{"formula": "Sr2CuO2Br", "sg": "R-3m, no. 166", "xc": "DFT (r2SCAN)", "unit-cell volume (hexagonal axes) [Å³]": 400.9, "number of formula units Z": 3}
{"formula": "RuVO2F6", "sg": "C2, no. 5", "xc": "r2SCAN+rVV10", "cell volume V [Å³]": 230.2, "number of atoms in the cell": 20}
{"formula": "K3In4Bi4", "sg": "Immm, no. 71", "xc": "r2SCAN+rVV10", "unit-cell volume (Z = 2) [Å³]": 754.2}
{"formula": "LaAuPb5", "sg": "P4/mmm, no. 123", "xc": "DFT (r2SCAN)", "volume of the unit cell (7 atoms) [Å³]": 208.4}
{"formula": "InSnTe", "sg": "R-3m", "xc": "rev-vdW-DF2", "volume of the conventional unit cell (hexagonal axes) [Å³]": 661.7, "number of atoms in the cell": 18}
{"formula": "AgTlSe", "sg": "Pnma, no. 62", "xc": "DFT-PBEsol", "unit-cell volume [Å³]": 280.7, "number of formula units Z": 4}
{"formula": "MgZnSe2", "sg": "P63mc, no. 186", "xc": "DFT (r2SCAN)", "unit cell volume [Å³]": 195.5, "number of formula units Z": 2}
{"formula": "BaAg2SiSe2Te2", "sg": "Fmm2, no. 42", "xc": "DFT (r2SCAN)", "volume of the unit cell (32 atoms) [Å³]": 936.9}